monoclinic SnPt3Te8 (space group P2/m); DFT (PBEsol); conventional cell volume 305.9 Å³; number of formula units Z 1